DFT results

r2SCAN gives η-Co3Mo3N a ⟨V_Bader⟩(Mo) of 13.8 Å^3, a ⟨V_Bader⟩(Co) of 11.2 Å^3 and a ⟨V_Bader⟩(N) of 8.6 Å^3.
r2SCAN predicts that In2Au2CuMgY3 [#38] has an EFG tensor eigenvalue Vzz for Mg of 0.26 ×10²¹ V/m², an absolute value of eQV_zz/h at the magnesium nucleus of 1.27 MHz, a highest nuclear quadrupole resonance frequency of magnesium of 0.375 MHz, an EFG tensor eigenvalue Vzz for Cu of 1.97 ×10²¹ V/m² and a Cu-site field-gradient asymmetry parameter of 0.50.
r2SCAN gives AlZnAu4Mg2 [#166] a partial DOS of Au 5d states at EF per eV and Au atom of 0.058, a partial DOS of Zn 3d states at EF per eV and Zn atom of 0.005 and a partial DOS of Al 3p states at EF per eV and Al atom of 0.36.
revTPSS gives TiZr2Te6 [#12] a DOS near EF (about ±0.2 eV) of 0.338 states/eV per atom.
r2SCAN predicts that ZnIr8Y3 [#160] has a formation energy of -0.6 eV per atom.
r2SCAN+rVV10 predicts that beta-K2SO4-type rubidium zinc bromide has an electron effective mass for density of states calculations of 0.37 m_0, a NC (300 K) of 5.6e+18 cm⁻³, an energy separation between the two lowest conduction bands of 0.69 eV, a hole effective mass mp* of 1.2 m_0, a density-of-states mass md* for holes of 2.6 m_0 and an effective density of states in the valence band at 300 K of 1e+20 cm⁻³.
r2SCAN+U predicts that K2AcPu3O12 [C2/m] has a saturation magnetization of 0.11 T.
r2SCAN predicts that AgLa3SiS7 [#173] (remark: signs depend on the cell's orientation) has an electro-optical coefficient r33 of -0.82 pm/V, an electro-optical coefficient r51 of -0.28 pm/V, an electro-optical coefficient r13 of -0.17 pm/V and an electro-optical coefficient r41 of 0.09 pm/V.
r2SCAN gives Sc6Pd5Sb [Cmmm] a mean net atomic charge of Sc from Bader analysis of 1.58 e, a mean net atomic charge of Pd from Bader analysis of -1.59 e and a mean net atomic charge of Sb from Bader analysis of -1.48 e.
r2SCAN predicts that Al2Zn3Cu4 [#164] has a plasma frequency ωp of 8.02 eV, a root mean square (RMS) electron velocity on the Fermi surface of 14.4 ×10⁵ m/s, a bulk resistivity × electron mean free path of 11.2 ×10⁻¹⁶ Ω m², a smallest principal plasma frequency of 7.53 eV, a largest principal value of ωp of 8.26 eV and a resistivity–mean free path product along the best axis of 10.5 ×10⁻¹⁶ Ω m².
r2SCAN gives AgIn5S8 [F-43m] an electron Fröhlich parameter αe of 0.450, an electron polaron binding energy Ep of 16 meV, an e⁻ polaron eff. mass of 0.13 m_0 and an average longitudinal optical (LO) phonon energy of 36 meV.
r2SCAN predicts that Ag6Mg6La [#71] has a CIELAB lightness L* of 88, a CIELAB a* of 2, a b* coordinate in CIELAB colour space of 6 and a C* (CIELAB color) of 6.